At the r2SCAN level, Sc3ZrCu4 (1 0 0) (P4/mmm, no. 123) (terminated by 4 Cu over Sc3Zr) shows a work function of 4.3 eV.
At the r2SCAN level, Sr2Mg6Sn3 (P-62m) shows an elastic constant (C11) of 74.6 GPa, an elastic constant (C12) of 27.2 GPa, an elastic constant (C13) of 13.7 GPa, an elastic constant (C33) of 82.9 GPa and an elastic constant (C44) of 22.8 GPa.
At the rVV10 level, C12H24MnN6O2S4 (P21/c) shows a largest spin moment on one atom of 4.229 μB.
At the r2SCAN level, ZnGa3Al3 (P6_3/m, no. 176) shows a permittivity at 633 nm (ε1) of -61 and a permittivity at 633 nm (ε2) of 8.8.
At the optB88-vdW level, BaBi2In2O7 (R32, no. 155) shows a theoretical smallest direct gap of 2.989 eV.
At the r2SCAN level, LaPt2AuSi (P4/nmm) shows a bulk modulus of 139 GPa.
At the r²SCAN+rVV10 level, Y8PTe4Se3 (R-3m) shows a width of hyperbolic range of 0.63 eV and a mean interband ε2 from 800 to 2500 nm of 20.
According to r²SCAN+rVV10, Ba2AlSbS5 (Pnma, no. 62) has a quadrupole coupling size (Al) of 5.66 MHz, a highest NQR line (Al) of 1.52 MHz, a field gradient Vzz (Sb) of -24.7 ×10²¹ V/m², a field gradient's asymmetry (Sb) of 0.44, a quadrupole coupling size (Sb) of 324 MHz and a highest NQR line (Sb) of 93.8 MHz.